formula & symmetry & case & theory & average distance from Fe to its 8 nearest neighbors [Å] \\
\hline
LaTaFeSn2 & Cmme, no. 67 & superlattice with a 1 + 1 repeat & r2SCAN meta-GGA & 2.863 \\